compound	space group	functional	result
Zr2NiAu	Amm2	r²SCAN	N(EF) including spin-orbit coupling 0.81 per eV per atom
Ta₄Nb₂Fe₇	R3̄m	r²SCAN	N(EF) including spin-orbit coupling 0.79 per eV per atom; spin-orbit-corrected cohesive energy E_coh 5.84 eV per atom
Ca₈Ir₂Ga	C2/m	r²SCAN	N(EF) including spin-orbit coupling 0.80 per eV per atom
SrAcCu₂F₈	I4̄	r²SCAN	N(EF) including spin-orbit coupling 0.85 per eV per atom